1. ZrTi2InB in P4/mmm, tetragonal: PBEsol+DMFT electronic heat capacity coefficient γ 10.700 mJ/(mol K²)
2. cubic TiAl3: PBEsol+DMFT electronic heat capacity coefficient γ 5.792 mJ/(mol K²)
3. Ru2AgCuNi2 in Pm, monoclinic: PBEsol+DMFT electronic heat capacity coefficient γ 41.832 mJ/(mol K²)
4. NdCo2In in Pmma: PBEsol+DMFT (remark: doubtful: differences from other cells or methods may come from unequal k-meshes, smearings or other settings) electronic heat capacity coefficient γ 31.368 mJ/(mol K²)